Simulation summary

We ran r2SCAN on monoclinic Na2S2O7 [#5] and found that its theoretical density is 1.89 g/cm3, its formation energy with respect to competing phases is 53 meV per atom and its cohesive energy of the solid is 4.24 eV/atom. Experiment gives Na2S2O7 (P-1) a density of 2.658 g/cm³.